Q: What does r2SCAN with HSE06 band edges give for Ga vacancy in BaSr2GaO4F (I4/mcm)?
A: The transition level ε(3+/2+) measured from the VBM is 0.57 eV, the transition level ε(3+/2+) measured down from the CBM is 5.17 eV, the transition level ε(2+/+) measured from the VBM is 1.31 eV, the transition level ε(2+/+) measured down from the CBM is 4.43 eV, the transition level ε(+/0) measured from the VBM is 1.56 eV and the donor ionization energy (+/0) is 4.18 eV.

Task: estimate the r2SCAN result for Sc₃Mg₂Cu (P4/mmm, tetragonal).
Answer: magnetic moment 0.00 μB per atom

Q: What does r2SCANh give for Zr8O7Se9 (R3) (no spin)?
A: The computed band gap E_g is 2.20 eV.

Task: estimate the r2SCAN+rVV10 result for AlH₅C₆OCl₂ (P-1, triclinic).
Answer: E_above_hull 161 meV atom⁻¹, atomization energy per atom 5.04 eV per atom and density 1.68 g/cc

Task: estimate the r2SCAN+rVV10 result for cubic cobalt monosilicide (111) on tetragonal titanium hydride (101).
Answer: work of separation (WoS) 3.21 J/m², minimum distance across the interface d_min 1.62 Å and CPD 0.764 eV

Q: What does r2SCAN+rVV10 with HSE06 band edges give for Sn on In's site in CuPt-ordered In2AsP (R3m) (site 3a at 0 0 0, in the growth that favours it most)?
A: The ΔH_f (E_F = E_VBM + E_g/2) is -0.20 eV.

Task: estimate the HSE06 result for Cs2TeO3 (P321).
Answer: computed band gap E_g 4.76 eV

Q: What does r2SCAN+U give for BaTb₂NiO₅ (Immm, orthorhombic)?
A: The vibrational Helmholtz energy A_vib at 50 K is 51 meV atom⁻¹, the vibrational Helmholtz energy A_vib at 100 K is 49 meV atom⁻¹, the vibrational Helmholtz energy A_vib at 200 K is 36 meV atom⁻¹, the vibrational Helmholtz energy A_vib at 298 K is 14 meV atom⁻¹, the vibrational Helmholtz energy A_vib at 600 K is -92 meV atom⁻¹ and the vibrational Helmholtz energy A_vib at 1000 K is -289 meV atom⁻¹.

Task: estimate the r2SCAN result for TiCoIn (P-62m, hexagonal).
Answer: principal component of the electric field gradient at the titanium site -0.71 ×10²¹ V/m², quadrupole asymmetry parameter for titanium 0.98, unsigned quadrupole coupling constant (QCC) of Ti 4.27 MHz, highest Ti NQR frequency 0.819 MHz, principal component of the electric field gradient at the indium site 9.41 ×10²¹ V/m² and quadrupole asymmetry parameter for indium 0.42

Task: estimate the DD-RSH-CAM result for interstitial O in BaAl4O7 (Pnma).
Answer: transition level ε(+/0) measured from the VBM 2.65 eV, donor ionization energy (+/0) 5.70 eV, transition level ε(0/2-) measured from the VBM 4.41 eV and transition level ε(0/2-) measured down from the CBM 3.94 eV

Task: estimate the r2SCAN result for YNb₂Ir₂ (I4/mmm, tetragonal).
Answer: first-neighbor distance r(Nb–Ir) 2.57 Å and first-neighbor distance r(Y–Ir) 3.39 Å

Q: What does r2SCAN+rVV10 give for C₁₇H₁₆N₄S (P-1, triclinic)?
A: The ΔH_f is 0.00 eV per atom.

Task: estimate the r2SCAN+rVV10 with HSE06 band edges result for a N_{Se} center in orthorhombic LiInSe₂ (site 4a at 0.08 0.63 0.38).
Answer: ZPL energy for electron capture by the 0 charge state 1.66 eV, relaxation energy E_rel (electron capture, initial charge 0) 0.52 eV, mean energy of the phonons coupled to electron capture by a center of charge 0 33 meV, lower-bound estimate of the Huang–Rhys parameter S for electron trapping in charge state 0 15.7, classical electron capture barrier for charge state 0 0.63 eV and PL band maximum ħω_max for radiative capture of a CBM electron in charge state 0 1.14 eV

Task: estimate the HSE06 result for AgInGeTe₄ (I-4, tetragonal).
Answer: electronic dielectric constant 10.0, real part of the refractive index 3.16, optical birefringence 0.021, electronic zero-frequency reflectivity R(0) 0.270 and electronic dipole polarizability 40.2 Å³ per formula unit

Task: estimate the SevenNet-0 (machine-learned potential) result for Zr₄InSiC₂ (P-6m2, hexagonal).
Answer: lowest optical-branch frequency at the BZ center (negative for an imaginary mode) 61.43 cm^-1

Task: estimate the r2SCAN result for CuNi₃As₈O₁₆ (C222, orthorhombic).
Answer: ΔH_f -1.23 eV per atom

Task: estimate the r2SCAN with hybrid band edges result for a film of a-Ta₀.₇Ti₀.₃O₂.₃₅ on 4H-SiC (remark: a learned potential made the glass).
Answer: valence band offset (barrier for holes) 2.122 eV

Q: What does r2SCAN give for Co3RuBe16Al3Si (R3m)?
A: The average volume per atom is 8.8 Å^3/atom.

Task: estimate the r2SCAN result for ScGaO₃ (R-3, rhombohedral).
Answer: largest ω_LO among the polar modes 718 cm^-1

Task: estimate the r2SCAN+rVV10 result for trigonal CaMg₂Bi₂(0001) on orthorhombic barium titanate (100).
Answer: work of separation (WoS) 1.39 J/m² and minimum distance across the interface d_min 2.04 Å

Task: estimate the r2SCAN+SOC result for CrCoPd₂ (P4/mmm, tetragonal).
Answer: near-Fermi-level density of states (DOS, window half-width ≈ 0.2 eV) 0.925 states/eV per atom, largest single-site spin moment (m_max) 3.382 μB and magnitude of the largest atomic orbital magnetic moment 0.077 μB

Task: estimate the LDA result for MnAlGe (I4mm, tetragonal).
Answer: lowest optical-branch frequency at the BZ center (negative for an imaginary mode) 234.5 cm^-1

Task: estimate the Boltzmann equation in the hybrid HSE06 result for Rb2Si2O5 (R-3) (temperature: 300).
Answer: mean relative phonon linewidth at 300 K (BTE, HSE06) 9.69 %

Task: estimate the HSE06+SOC result for AgCd₂GaO₄ (I-42m, tetragonal).
Answer: intrinsic carrier density at 600 K 3.6e+15 cm^-3 and intrinsic carrier density at 900 K 2e+17 cm^-3